Computed values

1. trigonal Hg3HfTe2F6 (P-3m1): r2SCAN+rVV10 electron mass (in the ab plane) 0.53 m_e, electron mass (along c) 0.87 m_e
2. Na2HfSi4O11 (C2/c): r2SCAN meta-GGA calculated least direct gap 5.42 eV, calculated band gap with spin-orbit coupling 5.33 eV
3. triclinic TiV(PO4)2 (P1): r2SCAN+U distance to the next valence band of its spin 0.61 eV, distance to the valence top of the other spin 0.21 eV
4. orthorhombic TaCoPtAl (Pmma): DFT (PBEsol) formation energy -0.45 eV per atom
5. orthorhombic Sr8Pd3Pt2 (Cmmm): r2SCAN meta-GGA mean Bader charge (Sr) 1.23 e, mean Bader charge (Pd) -1.75 e, mean Bader charge (Pt) -2.28 e
6. tetragonal Eu4As2O (I4/mmm): r2SCAN+rVV10 nearest neighbours (Eu–O) 2.36 Å, nearest neighbours (Eu–As) 3.04 Å
7. tetragonal ZrZn2Ga (P4/mmm): r2SCAN meta-GGA field gradient Vzz (Zr) 0.53 ×10²¹ V/m², field gradient's asymmetry (Zr) 0.00, quadrupole coupling size (Zr) 2.24 MHz, highest NQR line (Zr) 0.671 MHz, field gradient Vzz (Zn) 4.87 ×10²¹ V/m², field gradient's asymmetry (Zn) 0.19
8. triclinic PrB2O4Cl (P-1): r2SCAN meta-GGA rms displacement at 298 K (O, a) 0.076 Å, rms displacement at 298 K (O, b) 0.074 Å, rms displacement at 298 K (O, c) 0.125 Å, rms displacement at 298 K (Cl, a) 0.141 Å, rms displacement at 298 K (Cl, b) 0.106 Å, rms displacement at 298 K (Cl, c) 0.096 Å
9. rhombohedral La2ZnCoO6 (R-3): r2SCAN+U and HSE06 highest polar longitudinal frequency 681 cm-1
10. cubic YbPdCu4 (F-43m): r2SCAN meta-GGA (remark: doubtful: two programs disagree under PBEsol) formation energy -0.30 eV per atom
11. MgCdZnTe3 (Imm2), (010) surface, 6.7 Å film: HSE06 hybrid DFT mean distance to the nearest neighbour 2.707 Å, distance between the film's outermost nuclei 4.891 Å, shortest distance between two atoms 2.622 Å
12. monoclinic MgGe(PO4)2 (C2/m): r2SCAN meta-GGA energy above hull 29 meV/atom, cohesive energy 5.30 eV/atom, density 3.79 g/cm³
13. monoclinic LaPS4 (P2_1/m): HSE06 hybrid DFT calculated least direct gap 2.43 eV, calculated band gap with spin-orbit coupling 2.42 eV
14. Ga2NP, (110)-cut slab, around 9 Å in thickness, indices relative to the ordered structure's axes, outermost P exchanged for Sb: DFT (PBEsol) ionization energy 5.24 eV
15. orthorhombic CuAu4Sn (Pmmm): r2SCAN meta-GGA plasma frequency 7.00 eV, rms Fermi velocity 11.0 ×10⁵ m/s, resistivity times mean free path 11.5 ×10⁻¹⁶ Ω m², lowest plasma frequency 6.60 eV, highest plasma frequency 7.27 eV, resistivity times mean free path along best axis 10.4 ×10⁻¹⁶ Ω m²
16. La3CoIn (P1): r2SCAN meta-GGA states at the Fermi level 0.81 per eV per atom
17. tetragonal Y2InSn2 (100) (P4/mbm), 3.9 Å thin film: r2SCAN+D3(BJ)-ATM work function 4.49 eV
18. tetragonal Al2CO (P-4m2): r2SCAN meta-GGA (remark: without LO-TO splitting) highest zone-center phonon 812 cm⁻¹
19. tetragonal Al2SiSe (I-42d): HSE06 hybrid DFT calculated least direct gap 1.97 eV
20. trigonal Sr3Ga3NbSi2O14 (P321): r2SCAN meta-GGA (remark: without LO-TO splitting) highest zone-center phonon 999 cm⁻¹
21. Sr2CoMoO6 (P21/c): r2SCAN+U electron density of states mass 2.6 m_e, effective density of conduction states at 300 K 1e+20 per cm³, distance to the next conduction band of its spin 0.10 eV, hole mass 7.4 m_e, hole density of states mass 10 m_e, effective density of valence states at 300 K 8.1e+20 per cm³
22. SnO2Se2Cl8 (C2/c): r2SCAN+rVV10 field gradient Vzz (Se) -28.8 ×10²¹ V/m², field gradient's asymmetry (Se) 0.17
23. orthorhombic Y3TiN4 (Cmmm), same cell size and shape as Y3ZrN4: r2SCAN meta-GGA density of states within about 0.2 eV of the Fermi level 0.225 states/eV per atom
24. tetragonal CaSc2In3 (P4/mmm): r2SCAN meta-GGA states at the Fermi level 0.67 per eV per atom
25. cubic Ba2MnIrO6 (Fm-3m), 300 K: r2SCAN+U cubic forces at classical thermal displacements percent of harmonic 22, four phonon percent of heat carrying phonons scattering 13, tunnelling percent of conductivity 11
26. rhombohedral Cs3CeY3Se8 (R-3m): r2SCAN+rVV10 electron density of states mass 26 m_e, effective density of conduction states at 300 K 3.4e+21 per cm³, distance to the next conduction band 0.18 eV, hole mass 1.1 m_e, hole density of states mass 2.5 m_e, effective density of valence states at 300 K 9.9e+19 per cm³
27. orthorhombic YbNiAl2 (Cmcm): r2SCAN meta-GGA states at the Fermi level 1.26 per eV per atom
28. RhPtSi (F-43m): DFT-LDA lowest optical phonon at the zone centre (negative if imaginary) 218.1 cm⁻¹
29. monoclinic Mg5Rh (C2/m): r2SCAN meta-GGA bulk modulus 50 GPa
30. orthorhombic MgZn2S3 (Imm2), Vac_S, 4d position, fractional coordinates 0, 0.17, 0.26, optimal growth conditions for forming this defect: r2SCAN with HSE06 band edges formation energy with Fermi level at valence band top (charge +2) -1.52 eV, formation energy with Fermi level at valence band top (charge +1) 0.68 eV, formation energy with Fermi level at valence band top (charge 0) 2.28 eV, formation energy with Fermi level at valence band top (charge -1) 5.55 eV, formation energy with Fermi level at valence band top (charge -2) 9.04 eV
31. cubic TaSeAt (F-43m): r2SCAN+rVV10 magnetic moment 0.00 μB per atom
32. triclinic Rb2(C6HO4Cl2)2(C6H2O4Cl2)·6H2O (P-1), Vac_H, 2i site at (0.09, 0.22, 0.41), in equilibrium with the host's decomposition products: r2SCAN+rVV10 with HSE06 band edges (remark: further charges may be stable) formation energy with Fermi level at valence band top (charge -1) 2.30 eV